TaHoBa₂O₆ (I4/m, #87), gap: HSE06, wavelength: 589, thickness: 500
functional: an independent-particle absorption spectrum (r²SCAN, shifted to HSE06's gap)
remark: 4f levels left out
computed height of the onset of absorption above the band gap: 0.18 eV
refractive index at 589 nm: 2.05
birefringence at 589 nm: 0.005